First-principles data

With r²SCAN+U, we obtain for CoSc<sub>2</sub>SnO<sub>6</sub> in R3 a bulk modulus of 180 GPa.
Calculations on the H–B complex (H<sub>i</sub>–B<sub>Ge</sub>) in germanium-I with r²SCAN yield a binding energy E<sub>b</sub> for B<sub>Ge</sub><sup>1-</sup> + H<sub>i</sub><sup>1+</sup> → (B<sub>Ge</sub>-H<sub>i</sub>)<sup>0</sup> (> 0 is attractive) of 0.80 eV.
Calculations on Ti<sub>5</sub>NbSn<sub>2</sub> in P-4m2 with r²SCAN yield a real part of the relative permittivity at 633 nm of -1.1 and an imaginary part of the dielectric function at 633 nm of 23.
With HSE06, we obtain for double perovskite LiLa<sub>2</sub>RuO<sub>6</sub> (remark: not the ground state) a net magnetic moment μ of 0.30 μ_B/atom.
With G₀W₀@r²SCAN (with r²SCAN's spin-orbit coupling added), we obtain for Sc<sub>2</sub>Ge<sub>2</sub>Te<sub>5</sub> in P-3m1 a minimum vertical band gap from one-shot GW with spin-orbit coupling of 0.87 eV and a smallest vertical gap minus band gap by single-shot GW including spin-orbit effects of 0.00 eV.
With r²SCAN, we obtain for ordered CaHf<sub>0.5</sub>Zr<sub>0.5</sub>O<sub>3</sub> in P2<sub>1</sub>/c an E<sub>coh</sub> with spin-orbit coupling of 6.91 eV/atom.
Calculations on NiAs-type chromium(II) selenide in P6<sub>3</sub>/mmc with r²SCAN yield an average Bader charge of Cr of 1.08 e and an average Bader charge of Se of -1.08 e.
Calculations on TlCu(SO<sub>4</sub>)<sub>2</sub> in P-3 with r²SCAN yield a nearest-neighbour S–O distance of 1.46 Å, a nearest-neighbour Cu–O distance of 1.98 Å and a nearest-neighbour Tl–O distance of 2.94 Å.
With r²SCAN, we obtain for Sc<sub>3</sub>CAs in Cmcm a bulk modulus of 108 GPa.
Calculations on TiRhPtZn in F-43m with r²SCAN yield a CIELAB lightness L* of 72, a CIELAB red-green coordinate a* of 5, a CIELAB yellow-blue coordinate b* of -7 and a CIELAB chroma C* of 8.
With r²SCAN, we obtain for the (101) surface plane of Sc<sub>11</sub>Si<sub>10</sub> in I4/mmm (outermost layer Sc, subsurface Sc, Si and 2 Si) an E<sub>vac</sub> − E<sub>F</sub> of 2.77 eV.
Calculations on Ag<sub>4</sub>HfTe<sub>4</sub> in I-42m with r²SCAN+rVV10 yield a specific isochoric heat capacity c<sub>v</sub> at T = 298 K of 0.195 J g⁻¹ K⁻¹.